First-principles data

[HSE06+SOC] Cu2HgSeSiTe3 (Cm): intrinsic electron or hole concentration at room temperature = 3.8e+13 cm^-3, intrinsic electron or hole concentration at 600 K = 4e+16 cm^-3, intrinsic electron or hole concentration at 900 K = 6e+17 cm^-3
[r²SCAN with HSE06 band edges] Si(001)/MoSi2 interface, with interfacial Bi (remark: this method failed its lab check): n-type Schottky barrier = 0.47 eV, p-type Schottky barrier = 0.65 eV